Calculated properties

formula; space group; method; remark; net magnetic moment [μB per formula unit]
monoclinic Cu2 Hg1 Se2 Si1 Te2; C2, #5; HSE06; -; 0.00
hexagonal Se4 V3; P63/m, #176; PBEsol; -; 0.00
hexagonal B1 Fe9 Lu2; P6/mmm, #191; r2SCAN; -; 20.15
rhombohedral O12 W1 Y6; R-3, #148; r²SCAN+rVV10; -; 0.00
SrCaAgZn; F-43m; r2SCAN; -; 0.00
rhombohedral PbZrO3; R3c, #161; r²SCAN+rVV10; -; 0.00
monoclinic Cr1 Hf3 N6 Ti2; Pm, #6; PBEsol; another spin order may be lower; 1.83
tetragonal Co1 Fe1 Sc4; P4/mmm, #123; r2SCAN; -; 1.79
hexagonal Al9 Mn1 Sr1; P63/mmc, #194; r2SCAN; -; 0.00
monoclinic Ni1 P2 Se6 Sn1; C2, #5; rev-vdW-DF2; another spin order may be lower; 1.68
monoclinic As1 Ga2 In1 Te3; Cm, #8; r2SCAN; -; 0.00
monoclinic Cu3 Hg1 I1 Se48 Ti24; Pm, #6; r²SCAN+rVV10; -; 0.00
CoF2; P42/mnm; revTPSS; in its own antiferromagnetic order; 0.00
cubic Al20 Cr2 Y1; Fd-3m, #227; r2SCAN; -; 3.19
Cs2VOF5; Cmcm; PBE+U; -; 0.00
monoclinic Hg1 P2 Pd2 S2; P21/c, #14; r²SCAN+rVV10; -; 0.00